hexagonal BeCo2B (#187) | r2SCAN | volume of the conventional unit cell: 34.80 Å³ | number of atoms in the cell: 4
Mg2Cu3Si (P63/mmc) | r2SCAN | volume of the conventional unit cell: 167.8 Å³ | number of formula units Z: 2
orthorhombic AlPtCa (#62) | r2SCAN | volume of the conventional unit cell (Z = 4): 238.8 Å³
hexagonal ZrScS3 (#188) | SevenNet-0 (machine-learned potential) | volume of the conventional unit cell: 222.4 Å³ | number of formula units Z: 2
monoclinic ordered Sn0.25Si0.75 (#8) | GFN1-xTB (tight binding) | volume of the conventional unit cell: 193.0 Å³ | number of atoms in the cell: 8
fluorite cadmium fluoride | PET-OMAD-S (machine-learned potential) | volume of the conventional unit cell (12 atoms): 156.6 Å³
orthorhombic Pt2Co3Fe3 (#69) | SevenNet-l3i5 (machine-learned potential) | volume of the conventional unit cell: 397.4 Å³ | number of formula units Z: 4
orthorhombic PtRhMo2 (#65) | TM | volume of the conventional unit cell: 118.0 Å³ | number of formula units Z: 2